Ca2Sb2O6(O2) in P-1, No. 2, 121Sb Mössbauer effect by r2SCAN meta-GGA → isomer shift against InSb (Sb) 7.58 mm/s, quadrupole coupling (Sb) 5.12 mm/s, field gradient Vzz (Sb) -11.7 ×10²¹ V/m², field gradient's asymmetry (Sb) 0.45